MACE-MPA-0 (machine-learned potential) gives BaEu5Ca2Mg4 [I4/mmm] a volume of the unit cell (Z = 2) of 897.0 Å³.